When MgY2CoO6 (R-3) is calculated with SevenNet-0 (machine-learned potential), the volume of the unit cell (hexagonal axes) is 334.4 Å³ and the number of formula units Z is 3. When CoPt3Cu5 (Fmm2) is calculated with EAM (force field), the volume of the unit cell is 437.2 Å³ and the number of formula units Z is 4. We ran MACE-MPA-0 (machine-learned potential) on CuHg2ScTe4 (Cm) and found that its volume of the unit cell is 545.4 Å³ and its number of atoms in the cell is 16. We ran r2SCAN+SOC on Ge4Se3Te (Cmmm) and found that its volume of the unit cell is 372.6 Å³ and its number of formula units Z is 2. We ran PET-OMat-S (machine-learned potential) on Ag2SiTe3 (Cmc21) and found that its volume of the unit cell (Z = 4) is 751.0 Å³. When LaCuGe3 (Cmmm) is calculated with r²SCAN, the volume of the unit cell (Z = 4) is 402.8 Å³ and the volume per atom is 20.14 Å³. We ran r2SCAN+U on LiV2O4 (Imma) and found that its volume of the unit cell is 286.4 Å³ and its number of atoms in the cell is 28. When SnCdO2 (P4mm) is calculated with DFT-LDA, the volume of the unit cell (Z = 1) is 64.28 Å³. We ran GGA-PBEsol on Fe2Sb2O7 (C2/m) (remark: not the ground state) and found that its volume of the unit cell (Z = 2) is 302.8 Å³. When Be2AlGaSi2N6 (P1) is calculated with GGA-PBEsol, the volume of the unit cell is 110.0 Å³ and the number of formula units Z is 1. When Li5HF4 (R-3m) is calculated with r²SCAN, the volume of the unit cell (hexagonal axes, 30 atoms) is 239.4 Å³ and the volume per atom is 7.979 Å³. When K2UTcO6 (Fm-3m) is calculated with r²SCAN, the volume of the unit cell is 549.6 Å³ and the number of formula units Z is 4. When Mn2B2Ga (Cmmm) is calculated with PET-OMat-S (machine-learned potential), the volume of the unit cell (10 atoms) is 93.02 Å³. When Ni3CuAl2 (P3m1) is calculated with HSE, the volume of the unit cell is 71.96 Å³ and the number of formula units Z is 1. When Pd2AgSn (Fm-3m) is calculated with GGA-PBEsol, the volume of the unit cell (Z = 4) is 261.2 Å³. When AgZnScTe3 (R3m) is calculated with r²SCAN, the volume of the unit cell (hexagonal axes) is 523.1 Å³ and the number of formula units Z is 3.